Calculated properties

- PtGeSe (space group Pca21): DFT-r2SCAN Pt 5d orbital occupancy per atom 8.8, band center ε_5d − E_VBM of occupied Pt states -3.58 eV, Ge 4s orbital occupancy per atom 1.5, band center ε_4s − E_VBM of occupied Ge states -8.31 eV, Ge 4p orbital occupancy per atom 2.5, band center ε_4p − E_VBM of occupied Ge states -3.44 eV